Simulation summary

| Crystal | Space group | Case | Theory | Remark | Median free path (heat carriers) [nm] | Median speed (heat carriers) [km/s] | Median lifetime (heat carriers) [ps] |
|---|---|---|---|---|---|---|---|
| AgNbS3 | Cmcm | at 300 K | DFT-r2SCAN | - | 10 | 2.4 | 4.1 |
| CrSbS | P2_13, no. 198 | 300 K | DFT-r2SCAN | - | 120 | 2.7 | 40 |
| Na3CoO3 | P-1, no. 2 | 300 K | r²SCAN+U | - | 15 | 2.9 | 4.5 |
| Sr3Si2As4 | C2/c, no. 15 | 300 K | r²SCAN+rVV10 | - | 33 | 2.3 | 12 |
| CaRh2O4 | Pnma, no. 62 | 300 K | DFT-r2SCAN | - | 45 | 3.7 | 10 |
| PdAs2O6 | P-31m, no. 162 | 300 K | DFT-r2SCAN | - | 81 | 3.6 | 20 |
| ErMoO4F | P2_1/c, no. 14 | 300 K | DFT-r2SCAN | - | 27 | 2.4 | 9.8 |
| Cu3Nb2O8 | P-1, no. 2 | 600 K | DFT-r2SCAN | - | 4.6 | 2.6 | 1.7 |
| ScGa(BO3)2 | R-3, no. 148 | 300 K | DFT-r2SCAN | - | 41 | 4.5 | 7.9 |
| BaC2O2N2 | R-3c, no. 167 | 300 K | DFT-r2SCAN | - | 19 | 2.2 | 6.4 |
| ordered GeSe0.25S0.75 | P-1, no. 2 | 300 K | r²SCAN+rVV10 | - | 32 | 2.0 | 14 |
| DyTiO3Cl | C2/m, no. 12 | 600 K | DFT-r2SCAN | - | 8.3 | 2.6 | 3.2 |
| Cu2MnInS4 | I-42m | at 300 K | DFT-r2SCAN | - | 170 | 2.3 | 66 |
| La3AgSiSe7 | P6_3, no. 173 | 300 K | DFT-r2SCAN | - | 23 | 1.9 | 12 |
| triclinic WO3 | P-1 | at 300 K | DFT-r2SCAN | - | 15 | 2.8 | 4.9 |
| Rb3Ce2YTe6 | C2/m, no. 12 | 300 K | r²SCAN+rVV10 | - | 17 | 1.5 | 11 |
| LiEuO2 | Pnma | at 300 K | DFT-r2SCAN | - | 31 | 2.6 | 8.8 |
| MoAl12 | Im-3 | at 600 K | DFT-r2SCAN | - | 8.0 | 3.7 | 1.9 |
| Sr2Sn3O8 | P6_3mc, no. 186 | 300 K | DFT-r2SCAN | - | 39 | 2.4 | 15 |
| Li6Sr3Nb2O11 | Pmma, no. 51 | 300 K | DFT-r2SCAN | - | 17 | 3.2 | 4.9 |
| In2AlVO6 | R3 | at 300 K | r²SCAN+U | - | 60 | 3.4 | 15 |
| weberite-type Nd3NbO7 | Pnma, no. 62 | 600 K | DFT-r2SCAN | - | 4.4 | 2.5 | 1.9 |
| Ba3Fe2TeO9 | P6_3mc, no. 186 | 600 K | r²SCAN+U | - | 8.8 | 2.5 | 3.1 |
| hexagonal Eu2O3 | - | 300 K | DFT-r2SCAN | - | 22 | 2.9 | 7.5 |
| o-SiP | - | 300 K | r²SCAN+rVV10 | - | 210 | 3.6 | 40 |
| YAg2ScO4 | P-3m1 | at 600 K | DFT-r2SCAN | - | 10 | 3.2 | 3.4 |
| Ga4B6O15 | R3, no. 146 | 300 K | DFT-r2SCAN | - | 62 | 3.8 | 14 |
| α-FeP4 | P21/c | at 300 K | DFT-r2SCAN | - | 100 | 4.6 | 21 |
| MgFeF5 | P21/c | at 300 K | r²SCAN+U | - | 9.7 | 2.6 | 2.7 |
| L12-ordered Mn3Ir | - | 600 K | DFT-r2SCAN | These force constants put the top of the spectrum at 283 cm⁻¹, where frozen waves give 303, so the fit is doubtful | 7.6 | 2.3 | 3.5 |
| 2H-SiC | P63mc | at 600 K | DFT-r2SCAN | - | 150 | 7.0 | 18 |
| low-temperature GeS2 | Fdd2, no. 43 | 300 K | r²SCAN+rVV10 | - | 9.5 | 1.5 | 5.6 |